DFT results

compound & space group & system & theory & remark & result \\
\hline
KNa2P3O9 & P-1 & O vacancy, site 2i at 0.26 0.58 0.87 & r2SCAN with HSE06 band edges & further charges may be stable; From another starting structure this defect rearranged the whole cell, so a lower form exists, its energies are upper limits, and its levels may be wrong & trap level Et − Ev (+2/+1) 1.63 eV; trap depth Ec − Et (+2/+1) 5.52 eV; trap level Et − Ev (+1/0) 1.98 eV; trap depth Ec − Et (+1/0) 5.18 eV \\
ordered Hg₀.₂₅Cd₀.₇₅Te & P4̄3m & tellurium-on-mercury antisite defect (Te_Hg) & DD-RSH-CAM & further charges may be stable & trap level Et − Ev (+2/+1) 0.27 eV; trap depth Ec − Et (+2/+1) 1.17 eV; trap level Et − Ev (+1/0) 0.49 eV; trap depth Ec − Et (+1/0) 0.95 eV; trap level Et − Ev (0/-2) 1.44 eV; trap depth Ec − Et (0/-2) 0.00 eV \\
beta-Ga2O3 & C2/m & Be on Ga's site next to Li on Ga's site & HSE06 & - & trap level Et − Ev (0/-1) 1.25 eV; trap depth Ec − Et (0/-1) 2.93 eV; trap level Et − Ev (-1/-2) 1.89 eV; trap depth Ec − Et (-1/-2) 2.29 eV; trap level Et − Ev (-2/-3) 2.30 eV; trap depth Ec − Et (-2/-3) 1.89 eV \\
ferroelectric orthorhombic HfO₂ & - & complex formed by titanium substituting for hafnium and silicon substituting for hafnium (Ti_Hf–Si_Hf) & HSE06 & - & trap level Et − Ev (-2/-3) 5.22 eV; trap depth Ec − Et (-2/-3) 0.87 eV \\
Hf₃O₃N₂ & Cmcm & carbon substituting for oxygen (C_O), site 4c at 0 0.75 0.25 & r2SCAN with HSE06 band edges & further charges may be stable & trap level Et − Ev (+4/+2) 1.55 eV; trap depth Ec − Et (+4/+2) 3.03 eV; trap level Et − Ev (+2/-2) 1.76 eV; trap depth Ec − Et (+2/-2) 2.82 eV \\
MgMoTeO6 & P21212 & Mo on Te's site & HSE06 & - & trap level Et − Ev (+2/+1) 1.68 eV; trap depth Ec − Et (+2/+1) 2.52 eV; trap level Et − Ev (+1/0) 2.51 eV; trap depth Ec − Et (+1/0) 1.68 eV; trap level Et − Ev (0/-1) 3.33 eV; trap depth Ec − Et (0/-1) 0.86 eV \\
ordered inverse spinel MgGa₂O₄ & P4₁22 & lithium substituting for magnesium (Li_Mg) & r2SCAN with HSE06 band edges & - & trap level Et − Ev (0/-1) 1.53 eV; trap depth Ec − Et (0/-1) 3.23 eV \\
BaSr₂F₆ & I4/mmm & lithium substituting for strontium (Li_Sr) & HSE06 & further charges may be stable & trap level Et − Ev (0/-1) 1.38 eV; trap depth Ec − Et (0/-1) 7.28 eV \\
GaGeO₃ & P3̄1m & nitrogen substituting for oxygen (N_O) & r2SCAN with HSE06 band edges & further charges may be stable & trap level Et − Ev (0/-1) 2.07 eV; trap depth Ec − Et (0/-1) 1.86 eV \\
CaSeO4 & I41/a & interstitial H & HSE06 & further charges may be stable & trap level Et − Ev (+1/-1) 3.42 eV; trap depth Ec − Et (+1/-1) 2.36 eV \\
C10H8Dy2N4O14S & C2/c & O vacancy, site 8f at 0.24 0.4 0.68 & DD-RSH-CAM & further charges may be stable; 4f levels left out & trap level Et − Ev (+2/0) 2.80 eV; trap depth Ec − Et (+2/0) 3.52 eV \\
wurtzite AlN & P63mc & Zr on Al's site next to a vacancy of Al & HSE06 & at or just beyond a band edge in HSE06 & trap level Et − Ev (-2/-3) 5.87 eV; trap depth Ec − Et (-2/-3) -0.27 eV \\
BiPS₄ & Ibca & nitrogen substituting for sulfur (N_S), site 16f at 0.07 0.0 0.66 & r2SCAN+rVV10 with HSE06 band edges & - & trap level Et − Ev (+3/-1) 0.74 eV; trap depth Ec − Et (+3/-1) 1.54 eV \\
LaY₇O₁₂ & C2/c & fluorine substituting for oxygen (F_O), site 8f at 0.13 0.36 0.03 & HSE06 & further charges may be stable & trap level Et − Ev (+1/0) 4.87 eV; trap depth Ec − Et (+1/0) 0.70 eV; trap level Et − Ev (0/-1) 5.55 eV; trap depth Ec − Et (0/-1) 0.02 eV \\
LiMg4Os2H13 & P63/mmc & Os on Mg's site, site 4e at 0 0 0.15 & r2SCAN with HSE06 band edges & further charges may be stable & trap level Et − Ev (+1/0) 2.03 eV; trap depth Ec − Et (+1/0) 2.56 eV; trap level Et − Ev (0/-2) 2.85 eV; trap depth Ec − Et (0/-2) 1.74 eV; trap level Et − Ev (-2/-4) 3.79 eV; trap depth Ec − Et (-2/-4) 0.80 eV \\